DFT results

Crystal; Symmetry; System; Theory; Remark; Result
ScAl3N4; P3m1; -; DFT-PBE; -; "computed width of the largest electronic gap close to EF 3.091 eV; computed E_gap (HOMO-LUMO) 3.091 eV"
AgIn; #164; -; PET-OMAD-S (machine-learned potential); -; lowest zone-centre optic mode frequency (negative when imaginary) 33.62 cm^-1
ordered Cs0.5Rb0.5Fe2As2; #65; (100) plane strained biaxially by -3.6%; DFT-PBEsol; -; "N(EF) 0.880 states/eV per atom; spin polarisation near the Fermi level -65.85 %; largest on-site spin moment 0.887 Bohr magnetons"
AlBAs2; #160; (0001) plane strained biaxially by -0.75%; DFT-PBEsol; doubtful: the gap is so narrow that the bands may be inverted; electron effective mass m* 0.32 m_e
RbLaS2; #166; -; DFT (LDA); -; ΔHf -2.01 eV atom⁻¹
1T-platinum diselenide; -; freestanding sheet, 4L; PBE+D3(BJ); -; cleavage energy Ecl 0.74 J/m2
half-Heusler ZrRhBi; -; -; DFT-HSE06; -; computed lowest direct bandgap 1.72 eV
Ba5Bi3; P63/mcm; -; DFT-r2SCAN; -; "largest site-resolved magnetic moment 0.06 Bohr magnetons; spontaneous magnetization 0.03 T"